First-principles data

Ge3SiC4 (No. 187), -1% uniaxial deformation along [11-20] by GFN1-xTB (tight binding) (remark: doubtful: it relaxed to a cell whose proportions differ from the given one's by over 8%) => hole mass (harmonic mean over directions) 1.813 m_e, energy relative to the unstrained cell 1.728 meV/atom, uniaxial stress, positive in tension -2.983 GPa